First-principles data

Sn₂GeSi (#11) | DFT-HSE06 | cell volume: 222.5 Å³ | number of formula units Z: 2
MgAgAs-type SnAuEr | r2SCAN+rVV10 | cell volume: 289.6 Å³ | number of formula units Z: 4
GaIr₂Zr (#139) | DFT-r2SCAN | cell volume: 126.4 Å³ | number of atoms in the cell: 8 | volume per atom: 15.80 Å³
CdPbCaO₂Cl₂ (#8) | DFT-r2SCAN | cell volume: 291.6 Å³ | number of atoms in the cell: 14
Ti2InGa (P4/mmm) | WC | cell volume: 67.93 Å³ | number of formula units Z: 1
SmNaTe₂ (#166) | r2SCAN+rVV10 | cell volume (hexagonal axes, 12 atoms): 388.1 Å³
AlSr (#63) | OFR2 | cell volume: 264.0 Å³ | number of atoms in the cell: 8
Cu₂BaSe₃ (#11) | r2SCAN+rVV10 | cell volume (Z = 2): 276.7 Å³